Computed values

We ran r2SCAN+rVV10 on C₂₀H₃₂CoN₁₀O₈ (space group P-1) and found that its net moment is 0.0 μB/atom.

When the Hf-Nb-Ni compound HfNbNi₂ (space group P4/mmm) is calculated with DFT (r2SCAN), the net moment is 0.0 μB/atom.

We ran r2SCAN+U on rhabdophane-type CeO₄P and found that its net moment is 0.1 μB/atom.

We ran MS-PBEl on MgCrBr6 (space group R-3) and found that its net moment is 0.3 μB/atom.

We ran r2SCAN+U on juangodoyite C₂CuNa₂O₆ and found that its net moment is 0.1 μB/atom.

When CsRuHBr6 (space group P-1) is calculated with r2SCAN+rVV10, the net moment is 0.0 μB/atom.

We ran DFT-PBEsol on TiMnInC (titanium manganese indium carbide) (space group P6₃mc) and found that its net moment is 0.3 μB/atom.

When ThB12 (space group Fm-3m) is calculated with DFT (r2SCAN), the net moment is 0.0 μB/atom.

We ran rSCAN on Tl₂LiMnH₆ (thallium lithium manganese hydride) (space group P-3m1) and found that its net moment is 0.2 μB/atom.

We ran r2SCAN+rVV10 on FeRbSSe (space group Immm) and found that its net moment is 0.0 μB/atom.

We ran r2SCAN+rVV10 on a 2D form of GeMnSe₄ (space group P2/m) (2 monolayers) and found that its net moment is 0.5 μB/atom.

When Cu₃MnCr₈Se₁₆ (copper manganese chromium selenide) (space group R3m) is calculated with DFT (r2SCAN), the net moment is 0.9 μB/atom.